DFT results

Formula, Space group, Theory, Theoretical band gap [eV]
KAgSe, Pnma, r2SCAN+rVV10, 0.73